PET-OMat-S (machine-learned potential) run on CuNi₃Ca₂Si₂ (P3m1, No. 156) finished: lowest optical phonon at the zone centre (negative if imaginary) = 54.93 cm⁻¹
SevenNet-l3i5 (machine-learned potential) run on Mn₂CaAs₂ (P3̄m1, No. 164), +2% biaxial strain in the (0001) plane (remark: not the ground state) finished: lowest optical phonon at the zone centre (negative if imaginary) = 89.60 cm⁻¹